Simulation summary

1. amorphous Ni<sub>85</sub>W<sub>15</sub> alloy: r²SCAN (remark: a learned potential made the glass) density 11.300 g/cm³, formation energy 0.122 eV/atom